First-principles data

According to Boltzmann equation in the hybrid HSE06, with Ge's mass set to 118.7, SnGeO4 (space group Cmmm) (temperature: 300, grain: 20, mass of: Ge, mass: 118.7) has a share of the lattice thermal conductivity that is tunnelling between modes at 300 K by the Boltzmann equation in HSE06, with one element's mass changed of 0.78 %, a share of the heat-carrying phonons' scattering that is by four-phonon collisions at 300 K by the Boltzmann equation in HSE06, with one element's mass changed of 3.3 %, a free path beyond which half of the heat is carried at 300 K by the Boltzmann equation in HSE06, with one element's mass changed of 65.1 nm, a lattice thermal conductivity along a at 300 K by the Boltzmann equation in HSE06, with one element's mass changed of 26.57 W/(m K), a lattice thermal conductivity along b at 300 K by the Boltzmann equation in HSE06, with one element's mass changed of 31.04 W/(m K) and a lattice thermal conductivity along c at 300 K by the Boltzmann equation in HSE06, with one element's mass changed of 36.96 W/(m K).